When VMoSe4 in Cmmm is calculated with SevenNet-l3i5 (machine-learned potential) (remark: doubtful: it relaxed to a cell whose proportions differ from the given one's by over 8%), the unit cell volume is 259.7 Å³ and the number of atoms in the cell is 12.
We ran DFT-r2SCAN on Sc3ZrO in Cm and found that its unit cell volume (Z = 4) is 384.0 Å³.
When InIr3CoFe3 in Pmmm is calculated with SevenNet-l3i5 (machine-learned potential), the cell volume V (Z = 1) is 111.4 Å³ and the volume per atom is 13.93 Å³.
We ran DFT-r2SCAN on MoTaN2 in Imm2 and found that its conventional cell volume is 83.80 Å³ and its number of atoms in the cell is 8.